Simulation summary

calcium scandium germanate (Ca3Sc2Ge3O12) (space group Ia-3d, No. 230), absolute temperature 600 K by r2SCAN -> lattice thermal conductivity κl in the absence of isotopic disorder 3.1 W/(m K), CV/V 3.11 MJ/(m³ K), anharmonic phonon linewidth as a percentage of phonon frequency (weighted by heat capacity) 3.3, cubic-to-harmonic force ratio in percent at classical thermal displacements 22